Simulation summary

Calculations on rhombohedral BaCu2Pd in No. 160 with r2SCAN yield an interband contribution to ε2 at 3 eV of 6.8 and an interband contribution to ε2 at 5 eV of 4.5.

With r2SCAN, we obtain for tetragonal Ir2PtRh in No. 99 an interband contribution to ε2 at 0.5 eV of 234, an interband contribution to ε2 at 0.75 eV of 135, an interband contribution to ε2 at 1 eV of 74, an interband contribution to ε2 at 1.25 eV of 51, an interband contribution to ε2 at 1.5 eV of 42 and an interband contribution to ε2 at 2 eV of 32.